First-principles data

La$_{2}$Pd$_{4}$AuZn$_{3}$ (space group P$\bar{4}$m2) by r2SCAN => unscreened Drude ħω_p 4.21 eV, energy of the lowest plasmon mode 10.37 eV, −ε$_{1}$/ε$_{2}$ at 633 nm 0.58, solar absorptance α$_{s}$ (opaque) 37 %, daylight transmission at 10 nm thickness 34 %, width of the energy range where the principal components of Re ε differ in sign 0.00 eV
Sr$_{3}$Al$_{2}$SnSi (space group Imm2) by r2SCAN => unscreened Drude ħω_p 2.30 eV, minimum unscreened plasma energy over polarizations 0.82 eV, energy of the lowest plasmon mode 0.67 eV, interband transition threshold 0.65 eV, width Δ(ħω) of the transparency band above the plasmon 0.00 eV, solar absorptance α$_{s}$ (opaque) 59 %
Mg$_{2}$ZrCu (space group P4mm) by r2SCAN => unscreened Drude ħω_p 5.18 eV, minimum unscreened plasma energy over polarizations 4.27 eV, energy of the lowest plasmon mode 13.17 eV, solar absorptance α$_{s}$ (opaque) 40 %, daylight transmission at 10 nm thickness 23 %, width of the energy range where the principal components of Re ε differ in sign 0.00 eV
LaMg10Pd2 (space group Fmmm) by r2SCAN => unscreened Drude ħω_p 4.00 eV, minimum unscreened plasma energy over polarizations 3.63 eV, energy of the lowest plasmon mode 10.59 eV, −ε$_{1}$/ε$_{2}$ at 633 nm 0.89, solar absorptance α$_{s}$ (opaque) 27 %, daylight transmission at 10 nm thickness 29 %
Y$_{3}$Sc$_{4}$S$_{8}$ (space group C2/m) by r2SCAN => unscreened Drude ħω_p 4.32 eV, energy of the lowest plasmon mode 2.17 eV, width Δ(ħω) of the transparency band above the plasmon 0.00 eV, −ε$_{1}$/ε$_{2}$ at 633 nm 0.91, solar absorptance α$_{s}$ (opaque) 44 %, daylight transmission at 10 nm thickness 86 %
La$_{2}$Ir$_{4}$ZnSb$_{3}$ (space group P$\bar{4}$m2) by r2SCAN => unscreened Drude ħω_p 3.13 eV, minimum unscreened plasma energy over polarizations 2.14 eV, energy of the lowest plasmon mode 15.42 eV, solar absorptance α$_{s}$ (opaque) 50 %, daylight transmission at 10 nm thickness 29 %, width of the energy range where the principal components of Re ε differ in sign 0.00 eV
ordered YPt$_{2}$Sn$_{0.5}$Si$_{1.5}$ (space group P$\bar{4}$m2) by r2SCAN => unscreened Drude ħω_p 5.07 eV, minimum unscreened plasma energy over polarizations 4.81 eV, energy of the lowest plasmon mode 17.28 eV, solar absorptance α$_{s}$ (opaque) 45 %, daylight transmission at 10 nm thickness 32 %, width of the energy range where the principal components of Re ε differ in sign 0.00 eV
Sc3TiRu4 (space group P4/mmm) by r2SCAN => unscreened Drude ħω_p 6.35 eV, minimum unscreened plasma energy over polarizations 5.89 eV, energy of the lowest plasmon mode 11.16 eV, solar absorptance α$_{s}$ (opaque) 42 %, daylight transmission at 10 nm thickness 24 %, width of the energy range where the principal components of Re ε differ in sign 0.00 eV
Zr6PtAl2 (space group P-62m) by r2SCAN => unscreened Drude ħω_p 3.85 eV, minimum unscreened plasma energy over polarizations 2.43 eV, energy of the lowest plasmon mode 15.57 eV, solar absorptance α$_{s}$ (opaque) 43 %, daylight transmission at 10 nm thickness 20 %, width of the energy range where the principal components of Re ε differ in sign 0.00 eV
CaLa$_{4}$Y$_{3}$S$_{8}$ (space group R$\bar{3}$m) by r2SCAN => unscreened Drude ħω_p 4.55 eV, −ε$_{1}$/ε$_{2}$ at 633 nm 1.4, solar absorptance α$_{s}$ (opaque) 36 %, daylight transmission at 10 nm thickness 74 %, width of the energy range where the principal components of Re ε differ in sign 0.00 eV
Y$_{2}$AgAl (space group Pmma) by r2SCAN => unscreened Drude ħω_p 3.18 eV, minimum unscreened plasma energy over polarizations 2.95 eV, energy of the lowest plasmon mode 12.32 eV, −ε$_{1}$/ε$_{2}$ at 633 nm 0.01, solar absorptance α$_{s}$ (opaque) 45 %, daylight transmission at 10 nm thickness 25 %
MgPt$_{2}$ (space group I4$_{1}$/amd) by r2SCAN => unscreened Drude ħω_p 4.48 eV, minimum unscreened plasma energy over polarizations 3.68 eV, energy of the lowest plasmon mode 19.17 eV, −ε$_{1}$/ε$_{2}$ at 633 nm 0.53, solar absorptance α$_{s}$ (opaque) 33 %, daylight transmission at 10 nm thickness 22 %
Ca$_{2}$MgIr$_{2}$In$_{3}$ (space group Cm) by r2SCAN => unscreened Drude ħω_p 3.93 eV, minimum unscreened plasma energy over polarizations 1.85 eV, energy of the lowest plasmon mode 12.23 eV, −ε$_{1}$/ε$_{2}$ at 633 nm 0.27, solar absorptance α$_{s}$ (opaque) 41 %, daylight transmission at 10 nm thickness 33 %
Cu$_{5}$As (space group P$\bar{6}$2m) by r2SCAN => unscreened Drude ħω_p 6.07 eV, minimum unscreened plasma energy over polarizations 5.64 eV, energy of the lowest plasmon mode 16.36 eV, −ε$_{1}$/ε$_{2}$ at 633 nm 0.40, solar absorptance α$_{s}$ (opaque) 35 %, daylight transmission at 10 nm thickness 21 %
CaLaPt2Ga2 (space group P-3m1) by r2SCAN => unscreened Drude ħω_p 4.87 eV, minimum unscreened plasma energy over polarizations 3.54 eV, energy of the lowest plasmon mode 12.65 eV, −ε$_{1}$/ε$_{2}$ at 633 nm 0.66, solar absorptance α$_{s}$ (opaque) 38 %, daylight transmission at 10 nm thickness 46 %
Sc$_{3}$RuGa$_{3}$Ge$_{2}$ (space group P$\bar{6}$2m) by r2SCAN => unscreened Drude ħω_p 2.23 eV, minimum unscreened plasma energy over polarizations 2.01 eV, energy of the lowest plasmon mode 15.89 eV, solar absorptance α$_{s}$ (opaque) 50 %, daylight transmission at 10 nm thickness 21 %, width of the energy range where the principal components of Re ε differ in sign 0.00 eV
MnFe$_{3}$Al$_{4}$ (space group P4/mmm) by r2SCAN => unscreened Drude ħω_p 3.00 eV, minimum unscreened plasma energy over polarizations 2.76 eV, energy of the lowest plasmon mode 18.01 eV, solar absorptance α$_{s}$ (opaque) 44 %, daylight transmission at 10 nm thickness 25 %, width of the energy range where the principal components of Re ε differ in sign 0.00 eV
VRh$_{8}$ (space group I4/mmm) by r2SCAN => unscreened Drude ħω_p 5.19 eV, minimum unscreened plasma energy over polarizations 4.87 eV, energy of the lowest plasmon mode 9.38 eV, −ε$_{1}$/ε$_{2}$ at 633 nm 0.88, solar absorptance α$_{s}$ (opaque) 20 %, daylight transmission at 10 nm thickness 8 %
Hf$_{2}$MnFe (space group P4/mmm) by r2SCAN => unscreened Drude ħω_p 5.78 eV, minimum unscreened plasma energy over polarizations 5.62 eV, energy of the lowest plasmon mode 18.01 eV, solar absorptance α$_{s}$ (opaque) 43 %, daylight transmission at 10 nm thickness 39 %, width of the energy range where the principal components of Re ε differ in sign 0.00 eV
LaPdPtAl (space group P-6m2) by r2SCAN => unscreened Drude ħω_p 4.47 eV, minimum unscreened plasma energy over polarizations 3.66 eV, energy of the lowest plasmon mode 12.23 eV, −ε$_{1}$/ε$_{2}$ at 633 nm 0.39, solar absorptance α$_{s}$ (opaque) 40 %, daylight transmission at 10 nm thickness 45 %
Sc$_{4}$PtAl$_{3}$ (space group P4/mmm) by r2SCAN => unscreened Drude ħω_p 3.35 eV, minimum unscreened plasma energy over polarizations 2.49 eV, energy of the lowest plasmon mode 14.08 eV, −ε$_{1}$/ε$_{2}$ at 633 nm 0.15, solar absorptance α$_{s}$ (opaque) 43 %, daylight transmission at 10 nm thickness 22 %
Ta4AlSiC2 (space group P-6m2) by r2SCAN => unscreened Drude ħω_p 4.25 eV, minimum unscreened plasma energy over polarizations 1.59 eV, energy of the lowest plasmon mode 21.61 eV, −ε$_{1}$/ε$_{2}$ at 633 nm 0.14, solar absorptance α$_{s}$ (opaque) 44 %, daylight transmission at 10 nm thickness 27 %
Ti$_{2}$Ga$_{3}$Al$_{4}$ (space group C2/m) by r2SCAN => unscreened Drude ħω_p 3.38 eV, minimum unscreened plasma energy over polarizations 3.13 eV, energy of the lowest plasmon mode 16.17 eV, solar absorptance α$_{s}$ (opaque) 42 %, daylight transmission at 10 nm thickness 13 %, width of the energy range where the principal components of Re ε differ in sign 0.00 eV
CaThH$_{4}$ (space group P4/mmm) by r2SCAN => unscreened Drude ħω_p 3.73 eV, minimum unscreened plasma energy over polarizations 3.19 eV, energy of the lowest plasmon mode 2.03 eV, width Δ(ħω) of the transparency band above the plasmon 0.00 eV, −ε$_{1}$/ε$_{2}$ at 633 nm 0.19, solar absorptance α$_{s}$ (opaque) 51 %
La$_{2}$Au$_{4}$GaSn$_{3}$ (space group P$\bar{4}$m2) by r2SCAN => unscreened Drude ħω_p 4.74 eV, minimum unscreened plasma energy over polarizations 3.95 eV, energy of the lowest plasmon mode 12.02 eV, solar absorptance α$_{s}$ (opaque) 42 %, daylight transmission at 10 nm thickness 23 %, width of the energy range where the principal components of Re ε differ in sign 0.00 eV
TiV8 (space group I4/mmm) by r2SCAN => unscreened Drude ħω_p 4.13 eV, energy of the lowest plasmon mode 9.41 eV, solar absorptance α$_{s}$ (opaque) 35 %, daylight transmission at 10 nm thickness 16 %, avg. Im ε$_{inter}$ for λ from 800 to 2500 nm 49
SrAuGa3 (space group Cmcm) by r2SCAN => unscreened Drude ħω_p 5.46 eV, minimum unscreened plasma energy over polarizations 5.05 eV, energy of the lowest plasmon mode 12.52 eV, −ε$_{1}$/ε$_{2}$ at 633 nm 0.55, solar absorptance α$_{s}$ (opaque) 35 %, daylight transmission at 10 nm thickness 29 %
La$_{3}$NbSb$_{5}$ (space group P6$_{3}$/mcm) by r2SCAN+rVV10 => unscreened Drude ħω_p 2.78 eV, minimum unscreened plasma energy over polarizations 2.02 eV, energy of the lowest plasmon mode 14.81 eV, solar absorptance α$_{s}$ (opaque) 48 %, daylight transmission at 10 nm thickness 27 %, width of the energy range where the principal components of Re ε differ in sign 0.00 eV
CuZnSb$_{2}$ (space group P$\bar{3}$m1) by r2SCAN => unscreened Drude ħω_p 8.03 eV, minimum unscreened plasma energy over polarizations 7.87 eV, energy of the lowest plasmon mode 15.19 eV, −ε$_{1}$/ε$_{2}$ at 633 nm 0.97, solar absorptance α$_{s}$ (opaque) 23 %, daylight transmission at 10 nm thickness 24 %
BaSrCuZn (space group R3m) by r2SCAN+rVV10 => unscreened Drude ħω_p 3.60 eV, minimum unscreened plasma energy over polarizations 3.26 eV, energy of the lowest plasmon mode 6.74 eV, −ε$_{1}$/ε$_{2}$ at 633 nm 1.7, solar absorptance α$_{s}$ (opaque) 32 %, daylight transmission at 10 nm thickness 50 %
CaIrGaAl3 (space group Pmma) by r2SCAN => unscreened Drude ħω_p 4.02 eV, minimum unscreened plasma energy over polarizations 3.19 eV, energy of the lowest plasmon mode 15.65 eV, solar absorptance α$_{s}$ (opaque) 48 %, daylight transmission at 10 nm thickness 15 %, width of the energy range where the principal components of Re ε differ in sign 0.00 eV
CaGa$_{2}$ (space group Imma) by r2SCAN => unscreened Drude ħω_p 3.34 eV, minimum unscreened plasma energy over polarizations 2.75 eV, energy of the lowest plasmon mode 13.30 eV, solar absorptance α$_{s}$ (opaque) 43 %, daylight transmission at 10 nm thickness 14 %, width of the energy range where the principal components of Re ε differ in sign 0.00 eV